Computed values

Task: estimate the AFQMC on the volume (with the RPA's size correction) result for Zn2SnS4 (space group I-4).
Answer: volume by AFQMC 22.03 Å³ per atom, correction by AFQMC to the volume -1.7 % and bulk modulus by AFQMC 45.1 GPa